DFT results

InCr(BO3)2 (R-3), at 300 K
functional: r2SCAN+U
50% quantile of the κL-weighted phonon frequency distribution: 82 cm^-1
90% quantile of the κL-weighted phonon frequency distribution: 229 cm^-1

MnGaMoO6 (P42nm), at 600 K
functional: r2SCAN+U
50% quantile of the κL-weighted phonon frequency distribution: 92 cm^-1
90% quantile of the κL-weighted phonon frequency distribution: 242 cm^-1

Y2MgTe4 (Fd-3m), at 300 K
functional: r2SCAN+rVV10
50% quantile of the κL-weighted phonon frequency distribution: 27 cm^-1
90% quantile of the κL-weighted phonon frequency distribution: 76 cm^-1

Ba6SeS5 (C2/m), at 300 K
functional: r2SCAN+rVV10
50% quantile of the κL-weighted phonon frequency distribution: 34 cm^-1
90% quantile of the κL-weighted phonon frequency distribution: 80 cm^-1

Ba5Te4Se (Immm, No. 71), evaluated at temperature T = 300 K
functional: r2SCAN+rVV10
50% quantile of the κL-weighted phonon frequency distribution: 45 cm^-1
90% quantile of the κL-weighted phonon frequency distribution: 82 cm^-1

κ-Ga2O3, evaluated at temperature T = 300 K
functional: DFT-r2SCAN
50% quantile of the κL-weighted phonon frequency distribution: 55 cm^-1
90% quantile of the κL-weighted phonon frequency distribution: 218 cm^-1

SbTe (P-3m1, No. 164), evaluated at temperature T = 300 K
functional: r2SCAN+rVV10
50% quantile of the κL-weighted phonon frequency distribution: 39 cm^-1
90% quantile of the κL-weighted phonon frequency distribution: 112 cm^-1

Y3MoO6 (R-3, No. 148), evaluated at temperature T = 600 K
functional: r2SCAN+U
50% quantile of the κL-weighted phonon frequency distribution: 67 cm^-1
90% quantile of the κL-weighted phonon frequency distribution: 167 cm^-1

Mg4SnGe (R-3m), at 600 K
functional: DFT-r2SCAN
50% quantile of the κL-weighted phonon frequency distribution: 69 cm^-1
90% quantile of the κL-weighted phonon frequency distribution: 203 cm^-1

BaGe(AsO4)2 (C2/m, No. 12), evaluated at temperature T = 600 K
functional: DFT-r2SCAN
50% quantile of the κL-weighted phonon frequency distribution: 81 cm^-1
90% quantile of the κL-weighted phonon frequency distribution: 433 cm^-1

InGeSe3 (P-31m, No. 162), evaluated at temperature T = 300 K
functional: r2SCAN+rVV10
50% quantile of the κL-weighted phonon frequency distribution: 35 cm^-1
90% quantile of the κL-weighted phonon frequency distribution: 75 cm^-1

TiMnRhSi (F-43m, No. 216), evaluated at temperature T = 300 K
functional: DFT-r2SCAN
50% quantile of the κL-weighted phonon frequency distribution: 137 cm^-1
90% quantile of the κL-weighted phonon frequency distribution: 272 cm^-1

K2Pd3Se4 (Fddd, No. 70), evaluated at temperature T = 300 K
functional: r2SCAN+rVV10
50% quantile of the κL-weighted phonon frequency distribution: 39 cm^-1
90% quantile of the κL-weighted phonon frequency distribution: 97 cm^-1

Ca3MoO6 (R-3, No. 148), evaluated at temperature T = 300 K
functional: DFT-r2SCAN
50% quantile of the κL-weighted phonon frequency distribution: 69 cm^-1
90% quantile of the κL-weighted phonon frequency distribution: 159 cm^-1

MgNi2O4 (I41/a), at 300 K
functional: r2SCAN+U
50% quantile of the κL-weighted phonon frequency distribution: 88 cm^-1
90% quantile of the κL-weighted phonon frequency distribution: 207 cm^-1

NiV2O6 (P-1, No. 2), evaluated at temperature T = 600 K
functional: r2SCAN+U
50% quantile of the κL-weighted phonon frequency distribution: 73 cm^-1
90% quantile of the κL-weighted phonon frequency distribution: 247 cm^-1

monoclinic InNbO4, evaluated at temperature T = 300 K
functional: DFT-r2SCAN
50% quantile of the κL-weighted phonon frequency distribution: 74 cm^-1
90% quantile of the κL-weighted phonon frequency distribution: 210 cm^-1

Sr2BN2F (Pnma, No. 62), evaluated at temperature T = 300 K
functional: DFT-r2SCAN
50% quantile of the κL-weighted phonon frequency distribution: 52 cm^-1
90% quantile of the κL-weighted phonon frequency distribution: 136 cm^-1

YPdAs (Pnma, No. 62), evaluated at temperature T = 300 K
functional: DFT-r2SCAN
50% quantile of the κL-weighted phonon frequency distribution: 43 cm^-1
90% quantile of the κL-weighted phonon frequency distribution: 136 cm^-1

Ba2YVO6 (Fm-3m, No. 225), evaluated at temperature T = 300 K
functional: DFT-r2SCAN
50% quantile of the κL-weighted phonon frequency distribution: 98 cm^-1
90% quantile of the κL-weighted phonon frequency distribution: 213 cm^-1

LiBiF4 (I41/a), at 300 K
functional: DFT-r2SCAN
50% quantile of the κL-weighted phonon frequency distribution: 34 cm^-1
90% quantile of the κL-weighted phonon frequency distribution: 191 cm^-1

BaNiMo2O8 (R-3, No. 148), evaluated at temperature T = 600 K
functional: r2SCAN+U
50% quantile of the κL-weighted phonon frequency distribution: 47 cm^-1
90% quantile of the κL-weighted phonon frequency distribution: 313 cm^-1

Cs4USe5 (I4, No. 79), evaluated at temperature T = 300 K
functional: r2SCAN+rVV10
50% quantile of the κL-weighted phonon frequency distribution: 19 cm^-1
90% quantile of the κL-weighted phonon frequency distribution: 53 cm^-1

LaPtO3 (Pbcm, No. 57), evaluated at temperature T = 300 K
functional: DFT-r2SCAN
50% quantile of the κL-weighted phonon frequency distribution: 51 cm^-1
90% quantile of the κL-weighted phonon frequency distribution: 156 cm^-1

YbPO4 (I41/a, No. 88), evaluated at temperature T = 600 K
functional: DFT-r2SCAN
50% quantile of the κL-weighted phonon frequency distribution: 71 cm^-1
90% quantile of the κL-weighted phonon frequency distribution: 342 cm^-1

CaO3 (Aea2, No. 41), evaluated at temperature T = 300 K
functional: DFT-r2SCAN
50% quantile of the κL-weighted phonon frequency distribution: 76 cm^-1
90% quantile of the κL-weighted phonon frequency distribution: 241 cm^-1

K2CaSi2O5(CO3) (P6322, No. 182), evaluated at temperature T = 300 K
functional: DFT-r2SCAN
90% quantile of the κL-weighted phonon frequency distribution: 482 cm^-1

KSbS2 (C2/c), at 300 K
functional: r2SCAN+rVV10
50% quantile of the κL-weighted phonon frequency distribution: 33 cm^-1
90% quantile of the κL-weighted phonon frequency distribution: 143 cm^-1

CuInSiS4 (I-4, No. 82), evaluated at temperature T = 600 K
functional: DFT-r2SCAN
50% quantile of the κL-weighted phonon frequency distribution: 36 cm^-1
90% quantile of the κL-weighted phonon frequency distribution: 63 cm^-1

spinel Ho2MgSe4, evaluated at temperature T = 600 K
functional: r2SCAN+rVV10
50% quantile of the κL-weighted phonon frequency distribution: 28 cm^-1
90% quantile of the κL-weighted phonon frequency distribution: 77 cm^-1

BaSrMgAs2 (Cmc21), at 300 K
functional: r2SCAN+rVV10
50% quantile of the κL-weighted phonon frequency distribution: 39 cm^-1
90% quantile of the κL-weighted phonon frequency distribution: 99 cm^-1

alpha-Cu3V2O8 (P-1, No. 2), evaluated at temperature T = 600 K
functional: DFT-r2SCAN
50% quantile of the κL-weighted phonon frequency distribution: 83 cm^-1
90% quantile of the κL-weighted phonon frequency distribution: 285 cm^-1